{"formula": "CsIrS2", "sg": "P-3m1", "xc": "HSE06", "formation energy per atom [eV per atom]": -0.8}
{"formula": "CsBiNb2O7", "sg": "Pmc21", "xc": "r²SCAN", "vibrational free energy at 50 K [meV per atom]": 58, "vibrational free energy at 100 K [meV per atom]": 55, "vibrational free energy at 200 K [meV per atom]": 42, "vibrational free energy at 298 K [meV per atom]": 20, "vibrational free energy at 600 K [meV per atom]": -85, "vibrational free energy at 1000 K [meV per atom]": -280}
{"formula": "Mg3TeO6", "sg": "R-3", "xc": "r²SCAN", "volume per atom [Å3/atom]": 11}
{"formula": "NaEuHgSb", "sg": "F-43m", "xc": "r2SCAN+rVV10", "magnetisation μ0M [T]": 0.74}
{"formula": "amorphous Si4O5N2", "case": "Ge on Si's site", "xc": "HSE06", "remark": "this method failed its lab check in oxides; a learned potential made the glass; HSE06 spreads holes too much in silica", "site-to-site standard deviation of the ε(0/-1) transition level relative to the valence band maximum [eV]": 0.66, "site-to-site standard deviation of the ε(-1/-2) transition level relative to the valence band maximum [eV]": 0.77, "site-to-site standard deviation of the ε(0/-2) transition level relative to the valence band maximum [eV]": 0.62}
{"formula": "Ca5Ag2Sn5", "sg": "C2/m", "xc": "r²SCAN", "real part of the dielectric function at 633 nm": 7.7, "imaginary part of the dielectric function at 633 nm": 15}
{"formula": "BaPt3GeSi", "sg": "Cmcm", "xc": "r²SCAN", "plasma frequency [eV]": 3.80, "√⟨v_F²⟩ [×10⁵ m/s]": 5.62, "ρλ [×10⁻¹⁶ Ω m²]": 20.8, "min. plasma freq. [eV]": 2.74, "maximum Drude plasma frequency [eV]": 4.25, "resistivity scaling figure of merit ρλ for the best axis [×10⁻¹⁶ Ω m²]": 15.2}
{"formula": "PdIn", "sg": "C2/m", "xc": "r²SCAN", "plasma frequency [eV]": 5.57, "√⟨v_F²⟩ [×10⁵ m/s]": 8.06, "ρλ [×10⁻¹⁶ Ω m²]": 13.3, "min. plasma freq. [eV]": 4.30, "maximum Drude plasma frequency [eV]": 6.68, "resistivity scaling figure of merit ρλ for the best axis [×10⁻¹⁶ Ω m²]": 9.74}